crystal & space group & case & method & remark & result \\
\hline
Im$\bar{3}$m Ta(110) deposited on Fm$\bar{3}$m CoSi$_2$(111) & - & - & r²SCAN+rVV10 & - & work of separation per unit area 4.38 J m-2; shortest nearest-neighbour distance across the interface 2.44 Å; contact potential difference -0.246 eV \\
orthorhombic CaYAgTe$_2$Se & Cmcm & - & r²SCAN+rVV10 & without LO-TO splitting & maximum zone-center phonon frequency (no LO-TO splitting) 183 cm⁻¹ \\
cubic AgV$_4$S$_8$ & F$\bar{4}$3m & - & DFT-r2SCAN & - & EFG tensor eigenvalue V$_{zz}$ for Ag 0.00 ×10²¹ V/m²; EFG tensor eigenvalue V$_{zz}$ for V -0.40 ×10²¹ V/m²; (V$_{xx}$ − V$_{yy}$)/V$_{zz}$ at the V site 0.00; V quadrupolar coupling magnitude 0.504 MHz; maximum vanadium nuclear quadrupole resonance (NQR) frequency 0.108 MHz \\
tetragonal LaRhSn$_3$ & I4mm & - & DFT-PBEsol & - & density of states N(E) averaged over approximately E$_F$ ± 0.2 eV 0.369 states/eV per atom; Voigt–Reuss–Hill shear modulus 28.92 GPa; Hill-averaged Young's modulus 77.97 GPa; C11 138.8 GPa; C12 52.43 GPa; C13 63.91 GPa \\
monoclinic Ba$_2$Mg$_3$H$_{10}$ & C2/m & free carriers (electrons) & HSE06 with spin–orbit coupling & - & Seebeck coefficient S at T = 300 K and doping concentration 1e+18 cm⁻³ -449 μV K⁻¹; Seebeck coefficient S at T = 300 K and doping concentration 1e+19 cm⁻³ -260 μV K⁻¹; Seebeck coefficient S at T = 300 K and doping concentration 1e+20 cm⁻³ -114 μV K⁻¹; Seebeck coefficient S at T = 300 K and doping concentration 1e+21 cm⁻³ -25 μV K⁻¹ \\
tetragonal Rh$_2$PtInB & P4/mmm & - & DFT-r2SCAN & - & rhodium 4d density of states at the Fermi energy per eV per rhodium atom 0.20; platinum 5d density of states at the Fermi energy per eV per platinum atom 0.077; indium 5s density of states at the Fermi energy per eV per indium atom 0.00; indium 5p density of states at the Fermi energy per eV per indium atom 0.040; boron 2p density of states at the Fermi energy per eV per boron atom 0.013 \\
Ti3CrIn2C2 & P3m1 & - & DFT-r2SCAN & - & J$_s$ 0.19 T; spin polarization P at the Fermi energy 6 % \\
GdThTe6 & Pm & - & r²SCAN+rVV10 & - & energy per unit area required to peel a layer from the bulk 19.6 meV Å⁻² \\
LiNbO3-type zinc metatitanate & R3c & native Zn interstitial & DFT-HSE06 & further charges may be stable & (+2/+1) level relative to the valence band maximum 3.60 eV; (+2/+1) level's depth below the conduction band minimum 0.97 eV \\
monoclinic CoAu$_2$Mo$_2$Te$_5$ & P2$_1$/m & - & PET-OMat, harmonic, on a structure that the potential relaxed and DFT didn't & - & lowest Γ-point optical phonon frequency from a machine-learned potential (negative if imaginary) -2 cm⁻¹; MLIP highest zone-center phonon frequency without the non-analytical correction 291 cm⁻¹; lowest phonon frequency at cell-doubling wavevectors from a machine-learning potential (negative if imaginary) -39 cm⁻¹; wavenumber of the largest imaginary mode from a machine-learned force field (written as negative, 0 if absent) -39 cm⁻¹; MLIP maximum phonon frequency 291 cm⁻¹ \\
trigonal K$_2$CuIrH$_6$ & P$\bar{3}$m1 & (0001) plane strained biaxially by +1% & DFT-r2SCAN & - & mean atomic volume 14.1 Å³ per atom \\
rhombohedral Cs$_3$Ce$_3$YS$_8$ & R$\bar{3}$m & - & r²SCAN+rVV10 & - & magnetic moment per atom 0.13 μB/atom \\
orthorhombic InWO$_4$ & Cmmm & - & r²SCAN+U & - & one-dimensional rms displacement of In atoms at 0 K 0.032 Å; one-dimensional rms displacement of W atoms at 0 K 0.026 Å; one-dimensional rms displacement of O atoms at 0 K 0.054 Å \\
orthorhombic ZnAlON & Pmc2$_1$ & free carriers (electrons) & HSE06 with spin–orbit coupling & - & maximum power factor divided by relaxation time at 300 K 2.2 ×10¹⁰ W/(m K² s); maximum power factor divided by relaxation time at 600 K 6.1 ×10¹⁰ W/(m K² s); maximum power factor divided by relaxation time at 900 K 11 ×10¹⁰ W/(m K² s) \\
NiVSbO6 & P-31c & - & r²SCAN+U & - & bulk modulus B 154 GPa \\
cubic Na$_8$VP$_4$ & Fd$\bar{3}$m & - & r²SCAN with spin–orbit coupling & - & m$_{orb}$(V) for M ∥ a -0.024 Bohr magnetons \\
C2/c ZnSiO$_3$(100) covered by Pmc2$_1$ AlGaN$_2$(010) [wurtzite (10-10)] & - & - & r²SCAN+rVV10 with HSE06 band edges & - & valence band offset (AlGaN$_2$ relative to ZnSiO$_3$) 1.31 eV; conduction band offset (AlGaN$_2$ relative to ZnSiO$_3$) 0.147 eV \\
orthorhombic BaBi$_2$Te$_4$ & Cmcm & - & r²SCAN+rVV10 shifted to the HSE06 gap & - & theoretical onset–gap separation (E$_{onset}$ − E$_{gap}$) 0.22 eV; photon energy hν at the 10 per micron onset of direct absorption 1.50 eV; direct absorption coefficient at 589 nm 44 per μm; ideal PCE at 0.5 μm absorber thickness (direct transitions only) 25.6 % \\
Zn2GeTe4 & I-42m & electrons & HSE06 with spin–orbit coupling & - & maximum power factor divided by relaxation time at 300 K 4.7 ×10¹⁰ W/(m K² s); maximum power factor divided by relaxation time at 600 K 16 ×10¹⁰ W/(m K² s); maximum power factor divided by relaxation time at 900 K 29 ×10¹⁰ W/(m K² s) \\
tetragonal ordered Sr$_{0.5}$Ca$_{0.5}$RuGe & P4mm & - & DFT-r2SCAN & - & average volume of strontium atoms by Bader partitioning 21.1 Å3; average volume of calcium atoms by Bader partitioning 15.9 Å3; average volume of ruthenium atoms by Bader partitioning 20.0 Å3; average volume of germanium atoms by Bader partitioning 27.3 Å3 \\
rhombohedral Sn$_3$Si$_4$Ge$_7$ & R3m & - & r²SCAN+SOC & doubtful: it includes the strain energy of another functional's geometry & formation enthalpy 0.08 eV atom⁻¹ \\
monoclinic Sn$_2$Sb$_2$O$_6$(C$_2$O$_4$) & C2/m & - & r²SCAN+U+rVV10 & - & magnetic moment per atom 0.00 μB/atom \\
BaAlRuO6 & P312 & - & DFT-r2SCAN & - & 11 component of the elastic stiffness tensor in Voigt notation 207 GPa; 12 component of the elastic stiffness tensor in Voigt notation 106 GPa; 13 component of the elastic stiffness tensor in Voigt notation 46.8 GPa; 33 component of the elastic stiffness tensor in Voigt notation 99.9 GPa; 44 component of the elastic stiffness tensor in Voigt notation 29.9 GPa; 15 component of the elastic stiffness tensor in Voigt notation -18.6 GPa \\
triclinic C$_{32}$H$_{24}$Br$_4$N$_8$O$_{10}$Zn & P$\bar{1}$ & - & r²SCAN+rVV10 & - & theoretical minimum direct energy gap 2.47 eV \\
tetragonal distrontium rhodate & I4$_1$/acd & - & DFT-r2SCAN & - & formation enthalpy -2.22 eV atom⁻¹ \\
monoclinic BaSr$_4$Ca$_8$(110) slab & C2/m & 15.5 Å thin film & HSE12 & - & workfunction 2.68 eV \\
monoclinic strontium fluoroberyllate & P2$_1$/c & T/K = 300 & DFT-r2SCAN & - & lattice thermal conductivity 1.2 W/m·K; κ$_{lat}$ without phonon-isotope scattering 1.2 W/m·K; lattice thermal conductivity at a crystallite size of 100 nm 1.2 W/m·K; phonon thermal diffusivity 0.48 mm²/s; heat capacity at constant volume (C$_v$) 2.61 MJ/(m³ K); specific-heat-weighted anharmonic phonon linewidth in percent of frequency 5.8 \\
ZnS(001) covered by ZrSi$_2$ & - & - & DFT-r2SCAN & - & interface energy -0.279 J m-2 \\
orthorhombic MgHg$_2$Te$_3$ & Cmc2$_1$ & - & r²SCAN with spin–orbit coupling & The undoped crystal's own electrons and holes change the coefficient by 10 μV/K or more up to 10¹⁸ per cm³ at 600 K and up to 10¹⁹ at 900 K, and the second set's often at heavier doping and lower temperature too. Those values, of which some even have their sign reversed, hang on the gap, and on giving electrons and holes the same relaxation time. r2SCAN usually makes a gap too narrow. HSE06 gives these bands a gap of 0.83 eV & intrinsic S$_{cc}$(300 K) -808 μV K⁻¹; intrinsic S$_{cc}$(600 K) -390 μV K⁻¹; intrinsic S$_{cc}$(900 K) -256 μV K⁻¹ \\
zinc-blende ZnS & - & Ca hopping between interstitial positions, charge state +2 & RPA+ on HSE06's orbitals & this method missed its lab check & E$_{mig}$ for diffusion in three dimensions 0.82 eV \\
tetragonal La$_2$Cu$_2$O$_2$SeS & P4mm & - & DFT-r2SCAN & - & F$_{vib}$ including zero-point energy at 50 K 36 meV per atom; F$_{vib}$ including zero-point energy at 100 K 31 meV per atom; F$_{vib}$ including zero-point energy at 200 K 12 meV per atom; F$_{vib}$ including zero-point energy at 298 K -18 meV per atom; F$_{vib}$ including zero-point energy at 600 K -151 meV per atom; F$_{vib}$ including zero-point energy at 1000 K -386 meV per atom \\
rhombohedral La$_4$S$_3$ & R$\bar{3}$m & - & r²SCAN+rVV10 & - & ε$_2$^inter(3 eV) 4.8; ε$_2$^inter(5 eV) 4.5 \\